| Formula | Symmetry | Case | expt. | Functional | Remark | Result |
|---|---|---|---|---|---|---|
| YCuZnAs2 | P3m1 | - | - | r2SCAN+SOC | - | split-off energy Δ<sub>so</sub> 0.21 eV; magnitude of the valence-band spin splitting 0.00 meV; valence-band linear Rashba/Dresselhaus spin-splitting coefficient 0.07 eV Å; conduction-electron spin splitting 0.00 meV; conduction-band spin-splitting coefficient α 0.07 eV Å |
| B2 NiAl | - | uniaxial strain ε = -1% along [110] | unstrained NiAl (B2, Pm-3m): density = 5.9 g/cm³ (approximate) | r2SCAN meta-GGA | - | ρ 6.093 g/cm3; mean NN distance 2.468 Å; distance from aluminum to the closest atom in its first coordination shell 2.468 Å; first-shell Al bond distance (max.) 2.483 Å; ⟨ε<sub>⊥</sub>⟩ 0.257 % |
| α-AgGaO<sub>2</sub> | - | (11-20)-oriented surface, AgGaO<sub>2</sub> termination above AgGaO<sub>2</sub>, from the bulk band edges | - | r2SCAN meta-GGA | - | surface ionization potential (IP) 5.4 eV |
| titanium silicide (TiSi) | Cmmm | (010)-oriented surface, 10.3 Å slab | - | r2SCAN meta-GGA | - | surface energy 1.2 J m⁻² |
| ThRh2Si2 | I4/mmm | - | - | r2SCAN meta-GGA | - | V/N 17 A^3/atom |
| amorphous Ag20Te51S29 | - | - | - | r2SCAN+rVV10 | a learned potential made the glass | mass density 5.695 g/cm3; Young's modulus 26.815 GPa; mean coordination number (MCN) 3.340; avg. bond length 2.710 Å; energy of formation from the elements 0.077 eV atom⁻¹ |
| intermetallic Mn<sub>2</sub>FePd<sub>9</sub> | P-3m1 | - | - | r2SCAN+rVV10 | - | V/N 14 A^3/atom |
| intermetallic Ta<sub>2</sub>AuZn | P4mm | - | - | r2SCAN meta-GGA | - | Fermi-level DOS projected onto Ta 5d orbitals (per eV per Ta atom) 0.81; Fermi-level DOS projected onto Au 5d orbitals (per eV per Au atom) 0.11; Fermi-level DOS projected onto Zn 3d orbitals (per eV per Zn atom) 0.013 |
| Pd5Au5Zn2 | C2/m | - | - | r2SCAN meta-GGA | - | avg. Bader vol. (Pd) 15.6 Å3; avg. Bader vol. (Au) 17.7 Å3; avg. Bader vol. (Zn) 11.1 Å3 |
| Cs<sub>3</sub>P<sub>2</sub>Cl<sub>9</sub> | P-3m1 | - | - | r2SCAN+rVV10 | - | energy above the convex hull 0.0 meV per atom; energy of cohesion 3.03 eV atom⁻¹; ρ 3.23 g/cm3 |
| rubidium bismuth selenide (RbBiSe<sub>2</sub>) | R-3m | - | - | r2SCAN+rVV10 | - | electron mass m* in the basal (ab) plane 0.15 m_0; conduction-band effective mass along c 1.4 m_0 |
| intermetallic Sc<sub>5</sub>Ni | C2/m | - | - | r2SCAN meta-GGA | - | ρ × λ (worst axis) 27.6 ×10⁻¹⁶ Ω m²; degree of transport spin polarisation -4 % |
| lutetium ruthenium boride (LuRu<sub>3</sub>B<sub>2</sub>) | P6/mmm | - | - | r2SCAN meta-GGA | - | ρ 10.77 g/cm3; E<sub>hull</sub> (compound itself excluded from the hull) 35 meV per atom; energy of cohesion 6.44 eV atom⁻¹; electronic density of states at the Fermi level N(E<sub>F</sub>) 0.59 per eV per atom |
| RuO<sub>2</sub> on AlGaSb<sub>2</sub>(001) | - | - | - | r2SCAN with HSE06 band edges | this method failed a lab check: a barrier's change between two contacts on one III–V crystal; this method failed a lab check: a barrier's change between two nitrides or other such compounds on Si or Ge | electron Schottky barrier 0.972 eV; hole Schottky barrier -0.124 eV |
| uranium neptunium nitride (U<sub>2</sub>NpN<sub>6</sub>) | C2/m | - | - | r2SCAN meta-GGA | - | number of electrons in occupied 6d states per U atom 1.8; centroid of the occupied U 6d PDOS (E<sub>VBM</sub> = 0) -4.21 eV; number of electrons in occupied 5f states per U atom 2.6; centroid of the occupied U 5f PDOS (E<sub>VBM</sub> = 0) -2.25 eV; number of electrons in occupied 6d states per Np atom 1.7; centroid of the occupied Np 6d PDOS (E<sub>VBM</sub> = 0) -4.12 eV |
| K<sub>8</sub>HBr<sub>3</sub>Cl<sub>4</sub> | R-3m | - | - | r2SCAN+rVV10 shifted to the HSE06 gap | - | static index of refraction (electronic only) 1.58; electronic contribution to the dielectric constant 2.49; optical constant n at 589 nm 1.60; long-wavelength Δn 0.000; birefringence Δn at 589 nm 0.000; Abbe no. 36 |
| titanium chromium arsenide (TiCrAs) | P-62m | - | - | r2SCAN meta-GGA | - | real part of the dielectric function at 633 nm 5.5; imaginary relative permittivity (2nk) at 633 nm 27 |
| Sr4MnRuO8 | P4/mmm | - | - | r2SCAN+U | - | avg. Bader vol. (Sr) 16.1 Å3; avg. Bader vol. (Mn) 6.8 Å3; avg. Bader vol. (Ru) 9.9 Å3; avg. Bader vol. (O) 13.2 Å3 |
| Mg(N3)2·6H2O | Fmmm | - | - | r2SCAN+rVV10 shifted to the HSE06 gap | - | direct-transition absorption onset at α = 1 × 10⁴ cm⁻¹ 6.12 eV; computed absorption onset energy minus bandgap 0.11 eV; direct-transition absorption onset at α = 10 × 10⁴ cm⁻¹ 6.16 eV; direct contribution to the absorption coefficient at 589 nm 0.00 per μm; ideal PCE at 0.5 μm absorber thickness (direct transitions only) 0.0 % |
| Ca3Ag4In | P4/mmm | - | - | r2SCAN meta-GGA | - | ε<sub>2</sub>^inter(0.5 eV) 85; ε<sub>2</sub>^inter(0.75 eV) 46; ε<sub>2</sub>^inter(1 eV) 41; ε<sub>2</sub>^inter(1.25 eV) 24; ε<sub>2</sub>^inter(1.5 eV) 15; ε<sub>2</sub>^inter(2 eV) 9.7 |
| sodium silver antimonide (Na<sub>2</sub>AgSb) | Cmcm | - | - | evGW0@r2SCAN | - | computed band gap 1.0 eV |
| Ge2N2O | Cmc21 | - | - | PBE0 | - | computed band gap 5.2 eV |
| intermetallic GdAg<sub>2</sub> | I4/mmm | (001)-oriented surface, 13.9 Å slab | - | HSE06 hybrid DFT | - | density of states within about 0.2 eV of the Fermi energy 0.393 states/eV per atom; spin polarisation in the vicinity of the Fermi level 36.09 %; maximum site-projected spin moment 7.238 μ_B |
| zinc iron chromium sulfide (Zn<sub>3</sub>FeCr<sub>8</sub>S<sub>16</sub>) | R3m | T/K = 600 | - | r2SCAN meta-GGA | - | 50% thermal conductivity accumulation frequency 67 1/cm; 90% thermal conductivity accumulation frequency 139 1/cm |